{"formula": "Cd4ZnTe5", "sg": "R3m", "xc": "DFT-HSE06", "volume of the conventional unit cell (hexagonal axes) [Å³]": 1022, "number of formula units Z": 3}
{"formula": "Ni12In3Sn", "sg": "P4/mmm", "xc": "HSEsol", "remark": "doubtful", "unit-cell volume (Z = 1) [Å³]": 199.3, "volume per atom [Å³]": 12.45}
{"formula": "NaScAs2O7", "sg": "C2", "xc": "DFT-r2SCAN", "unit cell volume [Å³]": 287.3, "number of formula units Z": 2}
{"formula": "Ir2Sn3", "sg": "C2/c", "xc": "PET-MAD-S 1.6 (machine-learned potential)", "conventional cell volume [Å³]": 432.4, "number of atoms in the cell": 20}
{"formula": "FeCo2Ni", "sg": "P-6m2", "xc": "DFT-PBEsol", "volume of the conventional unit cell (Z = 1) [Å³]": 42.16}
{"formula": "CaC2 (calcium dicarbide)", "sg": "I4/mmm", "xc": "DFT-r2SCAN", "cell volume V (6 atoms) [Å³]": 95.58}
{"formula": "NbMo3", "sg": "P4/mmm", "xc": "DFT-r2SCAN", "volume of the unit cell (4 atoms) [Å³]": 64.56}
{"formula": "Si2Te", "sg": "Cmcm", "xc": "DFT-HSE06", "cell volume [Å³]": 326.0, "number of atoms in the cell": 12, "volume per atom [Å³]": 27.17}
{"formula": "Rb2Li2HfTe4", "sg": "C2/m", "xc": "DFT-r2SCAN", "volume of the unit cell [Å³]": 569.7, "number of formula units Z": 2}
{"formula": "Ta2Mn3Al", "sg": "R-3m", "xc": "DFT-r2SCAN", "unit cell volume (hexagonal axes, 18 atoms) [Å³]": 259.0}
{"formula": "Na3VO4 (trisodium orthovanadate)", "sg": "I-42m", "xc": "PET-OMat-S (machine-learned potential)", "unit cell volume [Å³]": 247.8, "number of atoms in the cell": 16, "volume per atom [Å³]": 15.49}
{"formula": "Th4SnO6", "sg": "I4/mmm", "xc": "DFT-r2SCAN", "unit cell volume (22 atoms) [Å³]": 383.0}
{"formula": "Li2ZnTiH8", "sg": "P-1", "xc": "DFT-PBEsol", "cell volume V [Å³]": 196.3, "number of formula units Z": 2}
{"formula": "Y2Sc2InN5", "sg": "I4/mmm", "xc": "PET-OMAD-S (machine-learned potential)", "unit cell volume [Å³]": 255.6, "number of formula units Z": 2, "volume per atom [Å³]": 12.78}
{"formula": "MgSe", "sg": "P42/mnm", "xc": "DFT (LDA)", "unit cell volume [Å³]": 212.0, "number of atoms in the cell": 8, "volume per atom [Å³]": 26.50}
{"formula": "gamma-copper monoiodide", "xc": "r2SCAN+rVV10", "unit cell volume [Å³]": 213.8, "number of formula units Z": 4}